Fe3Ni in Immm
functional: PBEsol+SOC
electronic DOS in a window of about ±0.2 eV centered on the Fermi energy: 1.079 states/eV per atom
largest single-site spin moment (m_max): 2.546 μB
max. abs. orbital moment on a single atom: 0.056 μB

Sc5PS4 in Immm
functional: optB88-vdW
electronic DOS in a window of about ±0.2 eV centered on the Fermi energy: 0.482 states/eV per atom

TaSnSSe3 in Pm
functional: LDA
electronic DOS in a window of about ±0.2 eV centered on the Fermi energy: 0.407 states/eV per atom

Sc-Zr-Zn compound Sc2ZrZn in P4/mmm
functional: WC
electronic DOS in a window of about ±0.2 eV centered on the Fermi energy: 1.107 states/eV per atom

LuSi in Cmcm, on the lattice of ScSi
functional: HSE06
electronic DOS in a window of about ±0.2 eV centered on the Fermi energy: 0.338 states/eV per atom
average vF: 6.431 10⁵ m/s

Mn-Co-Pd compound MnCo4Pd4 in I4/mmm, on the lattice of MnCo4Ni4
functional: HSE06
electronic DOS in a window of about ±0.2 eV centered on the Fermi energy: 0.250 states/eV per atom
spin polarisation near the Fermi level: -13.55 %
largest single-site spin moment (m_max): 4.161 μB

Mg-Y-Pt compound MgYPt4 in F-43m
functional: PBEsol+SOC
electronic DOS in a window of about ±0.2 eV centered on the Fermi energy: 0.542 states/eV per atom

Ni3AgSb2Bi in Cm, -0.75% uniaxial strain along [001]
functional: PBEsol
electronic DOS in a window of about ±0.2 eV centered on the Fermi energy: 0.446 states/eV per atom
strain-induced change in total energy: 0.320 meV per atom
uniaxial stress σ (positive in tension): -0.855 GPa